First-principles data

We ran r2SCAN on a substitutional molybdenum impurity at the mercury site (MoHg) in Cu$_2$HgSnS$_4$ (I-42m, No. 121) (1 out of 4) (remark: doubtful: the moment doesn't fit the electron count, so bands are partly filled on this k-mesh) and found that its total spin moment m$_s$ of the cell is 1.052 Bohr magnetons and its largest atomic spin magnetic moment is 0.748 Bohr magnetons.

When K$_2$Tl$_2$CrCl$_6$ (C2/m, No. 12) is calculated with r2SCAN+U+rVV10, the volume is 30.0 Å3/atom.

We ran SevenNet-l3i5 (machine-learned potential) on ordered Mg$_2$PdGa$_{0.5}$Al$_{0.5}$ (P-6m2, No. 187) and found that its incompressibility is 69 GPa.

We ran r2SCAN on Gd3Pt2In3 (P-62m) and found that its total magnetic moment per atom is 0.00 μB per atom.

When Y$_2$FeSn$_6$ (Cmmm, No. 65) is calculated with r2SCAN, the V$_{zz}$(Y) is -0.76 ×10²¹ V/m², the Y quadrupolar asymmetry parameter η$_Q$ is 0.76, the V$_{zz}$(Fe) is -1.67 ×10²¹ V/m² and the Fe quadrupolar asymmetry parameter η$_Q$ is 0.38.

We ran PET-OMat-S+D3(BJ) (machine-learned potential) on BiSbTe$_2$I$_2$ (Pm, No. 6) and found that its volume is 36.3 Å3/atom.

When Y$_5$ZrZn$_4$ (P4/mmm, No. 123) is calculated with r2SCAN (remark: metallic, and in good metals electrons carry most of the heat), the B/G is 1.88, the longitudinal wave velocity is 4.36 km s⁻¹, the transverse acoustic velocity is 2.43 km s⁻¹, the v$_m$ is 2.71 km s⁻¹, the Debye characteristic temperature is 281 K and the κ$_L$,min is 0.62 W/mK.

When Pt$_3$Zn$_2$Ga (Cmmm, No. 65) is calculated with r2SCAN, the imaginary dielectric function ε$_2$ (interband only) at 3 eV is 12 and the imaginary dielectric function ε$_2$ (interband only) at 5 eV is 6.2.

We ran r2SCAN on Na$_2$RuO$_3$ (C2/m, No. 12) and found that its total magnetic moment per atom is 0.00 μB per atom.

When Ba2AlGaSn2H2 (P3m1) (+2.25% uniaxial strain along [0001], other dimensions held) is calculated with r2SCAN, the average distance from each atom to its closest neighbor is 2.221 Å, the shortest Sn–neighbor distance in the first coordination shell is 2.711 Å and the d$_{max}$ from Sn to its first coordination shell is 2.730 Å.

We ran r2SCAN on TiPo (P6$_3$/mmc, No. 194) and found that its C11 is 70.4 GPa, its C12 is 27.3 GPa, its C13 is 49.7 GPa, its C33 is 91.0 GPa and its C44 is 54.0 GPa.

We ran r2SCAN on Zr$_2$WRu$_5$B$_2$ (P4/mbm, No. 127) and found that its mean Bader atomic volume of zirconium is 12.3 Å³, its mean Bader atomic volume of tungsten is 14.5 Å³, its mean Bader atomic volume of ruthenium is 16.3 Å³ and its mean Bader atomic volume of boron is 7.9 Å³.